Computed values

[HSE06 hybrid DFT] wurtzite GaN, Mg_Ga-V_N associate: charge-state transition level (+2/0) referenced to the VBM = 0.79 eV, charge-state transition level (+2/0) under the CBM = 2.41 eV
[r2SCAN with HSE06 band edges] ordered PbZr0.8Ti0.2O3 in Cm, no. 8, Pb_Zr, position 2a, x/a = 0.45, y/b = 0, z/c = 0.11 (remark: further charges may be stable): charge-state transition level (0/−2) referenced to the VBM = 2.24 eV, charge-state transition level (0/−2) under the CBM = 1.76 eV
[HSE06 hybrid DFT] ordered Zr0.75Ti0.25O2 in I-42m, no. 121, Mn_Zr, Wyck. 4d, x/a = 0, y/b = 0.5, z/c = 0.25: charge-state transition level (+2/+1) referenced to the VBM = 0.30 eV, charge-state transition level (+2/+1) under the CBM = 4.83 eV, charge-state transition level (+1/0) referenced to the VBM = 0.98 eV, charge-state transition level (+1/0) under the CBM = 4.15 eV, charge-state transition level (0/−1) referenced to the VBM = 1.79 eV, charge-state transition level (0/−1) under the CBM = 3.34 eV
[HSE06 hybrid DFT] rutile SnO2, Ga_Sn-Zn_Sn associate (remark: the host may rearrange around Ga_Sn–Zn_Sn(-1)): charge-state transition level (−1/−2) referenced to the VBM = 1.66 eV, charge-state transition level (−1/−2) under the CBM = 1.18 eV
[r2SCAN meta-GGA] cubic Sc2O3 in Ia-3, Mg on Sc's site next to a vacancy of Sc: charge-state transition level (0/−1) referenced to the VBM = 0.65 eV
[DD-RSH-CAM] In2Te3 in I41md, no. 109, In_i (remark: further charges may be stable): charge-state transition level (+3/+2) referenced to the VBM = 0.16 eV, charge-state transition level (+3/+2) under the CBM = 2.15 eV, charge-state transition level (+2/+1) referenced to the VBM = 0.25 eV, charge-state transition level (+2/+1) under the CBM = 2.06 eV, charge-state transition level (+1/0) referenced to the VBM = 2.24 eV, charge-state transition level (+1/0) under the CBM = 0.07 eV
[HSE06 hybrid DFT] PbTiO3 in C2/c, Cl on O's site, site 8f at 0.14 0.22 0.85: charge-state transition level (+1/0) referenced to the VBM = 3.22 eV, charge-state transition level (+1/0) under the CBM = 0.63 eV, charge-state transition level (0/−1) referenced to the VBM = 3.72 eV, charge-state transition level (0/−1) under the CBM = 0.14 eV
[DD-RSH-CAM] ZnInGaO4 in R3m, no. 160, Ca_In (remark: further charges may be stable): charge-state transition level (+1/0) referenced to the VBM = 1.06 eV, charge-state transition level (+1/0) under the CBM = 3.41 eV, charge-state transition level (0/−1) referenced to the VBM = 1.60 eV, charge-state transition level (0/−1) under the CBM = 2.87 eV
[DD-RSH-CAM] ordered AgGaTe0.5Se1.5 in C2, no. 5, Si_Ga: charge-state transition level (+1/0) referenced to the VBM = 1.74 eV, charge-state transition level (+1/0) under the CBM = 0.01 eV
[HSE06 hybrid DFT] La4Al2O9 in P21/c, no. 14, N_O, crystallographic site 4e, x/a = 0.06, y/b = 0.74, z/c = 0.88: charge-state transition level (+3/+2) referenced to the VBM = 1.08 eV, charge-state transition level (+3/+2) under the CBM = 4.64 eV, charge-state transition level (0/−1) referenced to the VBM = 2.21 eV, charge-state transition level (0/−1) under the CBM = 3.50 eV
[r2SCAN with HSE06 band edges] Ge7Si25 in P1, no. 1, N_Ge, position 1a, x/a = 0.87, y/b = 0.37, z/c = 0.75 (remark: further charges may be stable): charge-state transition level (0/−1) referenced to the VBM = 0.47 eV, charge-state transition level (0/−1) under the CBM = 0.59 eV
[HSE06 hybrid DFT] Lu2WO6 in P212121, no. 19, N_O, position 4a, x/a = 0.18, y/b = 0.64, z/c = 0.82 (remark: further charges may be stable): charge-state transition level (+3/+2) referenced to the VBM = 1.10 eV, charge-state transition level (+3/+2) under the CBM = 3.87 eV, charge-state transition level (+2/+1) referenced to the VBM = 1.79 eV, charge-state transition level (+2/+1) under the CBM = 3.17 eV, charge-state transition level (+1/0) referenced to the VBM = 2.04 eV, charge-state transition level (+1/0) under the CBM = 2.93 eV